DFT results

a (100)-oriented Na$_{3}$SrNb$_{4}$O$_{12}$ surface (space group Im$\bar{3}$) was studied in r²SCAN, where its E$_{ad}$ (intact H$_{2}$, r2SCAN) equals -0.15 eV.